1. TlHg5Cl11 in C2/m: r2SCAN+rVV10 mean vibrational wavenumber of the Tl sublattice 30 cm⁻¹, mean vibrational wavenumber of the Hg sublattice 68 cm⁻¹, mean vibrational wavenumber of the Cl sublattice 161 cm⁻¹
2. AgHf2TeO8 in Cmmm: DFT (r2SCAN) mean vibrational wavenumber of the Ag sublattice 155 cm⁻¹, mean vibrational wavenumber of the Hf sublattice 151 cm⁻¹, mean vibrational wavenumber of the Te sublattice 262 cm⁻¹, mean vibrational wavenumber of the O sublattice 446 cm⁻¹
3. Ag2MgMnO4 in P2/m: r2SCAN+U mean vibrational wavenumber of the Ag sublattice 126 cm⁻¹, mean vibrational wavenumber of the Mg sublattice 351 cm⁻¹, mean vibrational wavenumber of the Mn sublattice 330 cm⁻¹, mean vibrational wavenumber of the O sublattice 468 cm⁻¹
4. TlF in Pbcm: r2SCAN+rVV10 mean vibrational wavenumber of the Tl sublattice 59 cm⁻¹, mean vibrational wavenumber of the F sublattice 182 cm⁻¹
5. NaPrO2 in I4_1/amd: DFT (r2SCAN) mean vibrational wavenumber of the Na sublattice 181 cm⁻¹, mean vibrational wavenumber of the Pr sublattice 146 cm⁻¹, mean vibrational wavenumber of the O sublattice 339 cm⁻¹
6. InCrVF6 in P312: r2SCAN+U mean vibrational wavenumber of the In sublattice 53 cm⁻¹, mean vibrational wavenumber of the Cr sublattice 332 cm⁻¹, mean vibrational wavenumber of the V sublattice 255 cm⁻¹, mean vibrational wavenumber of the F sublattice 293 cm⁻¹
7. NaSbO3 in Fd-3m: DFT (r2SCAN) mean vibrational wavenumber of the Na sublattice 148 cm⁻¹, mean vibrational wavenumber of the Sb sublattice 248 cm⁻¹, mean vibrational wavenumber of the O sublattice 455 cm⁻¹
8. CaAu2Ge2 in I4/mmm: DFT (r2SCAN) mean vibrational wavenumber of the Ca sublattice 128 cm⁻¹, mean vibrational wavenumber of the Au sublattice 61 cm⁻¹, mean vibrational wavenumber of the Ge sublattice 156 cm⁻¹
9. Cs2CoO3 in Cmce: r2SCAN+U mean vibrational wavenumber of the Cs sublattice 66 cm⁻¹, mean vibrational wavenumber of the Co sublattice 288 cm⁻¹, mean vibrational wavenumber of the O sublattice 349 cm⁻¹
10. Sr3LaMn2W2O12 in P1: r2SCAN+U mean vibrational wavenumber of the Sr sublattice 132 cm⁻¹, mean vibrational wavenumber of the La sublattice 122 cm⁻¹, mean vibrational wavenumber of the Mn sublattice 199 cm⁻¹, mean vibrational wavenumber of the W sublattice 187 cm⁻¹, mean vibrational wavenumber of the O sublattice 398 cm⁻¹
11. AuInS2 in R-3m: DFT (r2SCAN) mean vibrational wavenumber of the Au sublattice 72 cm⁻¹, mean vibrational wavenumber of the In sublattice 118 cm⁻¹, mean vibrational wavenumber of the S sublattice 276 cm⁻¹
12. ZrAsO4 in Cm: DFT (r2SCAN) mean vibrational wavenumber of the Zr sublattice 228 cm⁻¹, mean vibrational wavenumber of the As sublattice 296 cm⁻¹, mean vibrational wavenumber of the O sublattice 444 cm⁻¹
13. AuPS4 in P-1: r2SCAN+rVV10 mean vibrational wavenumber of the Au sublattice 112 cm⁻¹, mean vibrational wavenumber of the P sublattice 411 cm⁻¹, mean vibrational wavenumber of the S sublattice 255 cm⁻¹
14. EuCoOS in P63mc: DFT (r2SCAN) mean vibrational wavenumber of the Eu sublattice 107 cm⁻¹, mean vibrational wavenumber of the Co sublattice 178 cm⁻¹, mean vibrational wavenumber of the O sublattice 384 cm⁻¹, mean vibrational wavenumber of the S sublattice 248 cm⁻¹
15. KPrSiSe4 in P2_1: r2SCAN+rVV10 mean vibrational wavenumber of the K sublattice 95 cm⁻¹, mean vibrational wavenumber of the Pr sublattice 104 cm⁻¹, mean vibrational wavenumber of the Si sublattice 375 cm⁻¹, mean vibrational wavenumber of the Se sublattice 135 cm⁻¹
16. BaCaGa4O8 in P-31m: DFT (r2SCAN) mean vibrational wavenumber of the Ba sublattice 85 cm⁻¹, mean vibrational wavenumber of the Ca sublattice 226 cm⁻¹, mean vibrational wavenumber of the Ga sublattice 256 cm⁻¹, mean vibrational wavenumber of the O sublattice 435 cm⁻¹